Simulation summary

Calculations on hexagonal hafnium titanium gallium antimonide (Hf₃Ti₇Ga₃Sb₃) (space group P6̄2m, no. 189) with DFT (r2SCAN) yield a volume of the conventional unit cell of 293.8 Å³ and a number of formula units Z of 1. Calculations on trigonal aluminum chromium zirconium nitride (Al₃CrZr₂₄N₃₂) (space group P3̄m1, no. 164) with DFT (r2SCAN) yield a conventional cell volume of 730.8 Å³, a number of formula units Z of 1 and a volume per atom of 12.18 Å³. Calculations on tetragonal strontium zirconium titanium oxide (Sr₂ZrTiO₆) (space group P4/mbm, no. 127) with rigid-ion Morse (force field) yield a conventional cell volume of 262.2 Å³ and a number of formula units Z of 2. Calculations on tetragonal Co-Ni-Ga compound CoNi₂Ga₄ (space group I4/mmm, no. 139) with DFT (r2SCAN) yield a unit-cell volume (14 atoms) of 184.7 Å³.